{"compound": "CaAl2Si3O10·2H2O", "space_group": "Cc", "method": "r2SCAN", "electron DOS mass m_de [m_e]": 0.52, "N_c at 300 K [cm^-3]": 9.5e+18, "energy separation between the two lowest conduction bands [eV]": 1.57, "m_h* [m_e]": 5.6, "hole DOS effective mass [m_e]": 12, "effective density of states at the valence band edge at 300 K [cm^-3]": 1e+21}